DFT results

Formula & Symmetry & Theory & Result \\
\hline
Ba6 P1 S1 Sb2 & P2$_{1}$/c & r2SCAN+rVV10 & conventional cell volume (20 atoms) 823.4 Å³; volume per atom 41.17 Å³ \\
Al2 Ba3 H4 Si2 & R$\bar{3}$m & r2SCAN+rVV10 & unit-cell volume (hexagonal axes) 690.4 Å³; number of formula units Z 3 \\